Computed values

orthorhombic VMg<sub>14</sub>SrO<sub>16</sub> (space group Pmmm) by r2SCAN+U => average Bader charge of Sr 1.46 e, average Bader charge of Mg 1.74 e, average Bader charge of V 1.46 e, average Bader charge of O -1.71 e